Simulation summary

At the r²SCAN+rVV10 shifted to the HSE06 gap level, monoclinic Rb$_{3}$La$_{2}$HoTe$_{6}$ [C2/m, No. 12] (remark: 4f levels left out) shows a theoretical onset energy in excess of the band gap E$_{g}$ of 0.62 eV, a lowest photon energy with direct absorption coefficient α$_{dir}$ ≥ 10 μm⁻¹ of 2.89 eV, a coefficient of direct absorption for 589 nm light of 0.00 per μm and an ideal solar cell efficiency for a 0.5 μm thick absorber with direct absorption only of 5.9 %.